DFT results

When the (110) surface plane of Zn2GaPN4 (I-4) (top layer a half layer of ZnGa, then N, from the bulk band edges) is calculated with HSE06 hybrid DFT, the surface ionization energy is 6.57 eV.